When Cs2BrClF4 (#10) is calculated with HSE06 (remark: doubtful: it includes the strain energy of another functional's geometry), the ΔE_mix vs. Pnnm CsClF2 and Pnnm CsBrF2 is 0.597 meV/atom.